Calculated properties

Within r2SCAN, Hf3RhAu2Al3 (P-62m) is found to have a L* value of 74, an a* of 5, a CIE 1976 b* coordinate of 1 and a CIELAB chroma C* of 5.
Within r2SCAN, La₃Zn₈In₃ (Immm, no. 71) is found to have a L* value of 83, an a* of -1, a CIE 1976 b* coordinate of 3 and a CIELAB chroma C* of 3.